When the Al–Pt antisite pair in intermetallic Sc4PtCu2Al (R-3m) (charge: 0) is calculated with r2SCAN meta-GGA, the formation energy of a close antisite pair is 0.13 eV.
When the Pt–Si antisite pair in monoclinic Pt3Si (charge: 0) is calculated with r2SCAN meta-GGA, the formation energy of a close antisite pair is 1.89 eV.
We ran r2SCAN meta-GGA on Ca and Pd on each other's sites in CaPd5P2 (Immm) (charge: 0) (remark: ends as another defect, in which an exchanged atom lies far from the site that it was given) and found that its formation energy of a close antisite pair is 2.28 eV.
We ran r2SCAN meta-GGA on the La–Zr antisite pair in lanthanum zirconate pyrochlore (charge: 0) and found that its formation energy of a close antisite pair is 2.30 eV.